At the r²SCAN level, CaPbMg7Si7F48 [R3] shows a unit cell volume (hexagonal axes, Z = 3) of 2256 Å³.